Compound, Symmetry, Theory, Onset of direct absorption at 10 per μm [eV], Direct absorption at 589 nm [per μm], Efficiency of an ideal solar cell 0.5 μm thick by direct absorption [%]
K3AlF6, Fm-3m, r²SCAN shifted to the HSE06 gap, 9.75, 0.00, 0.0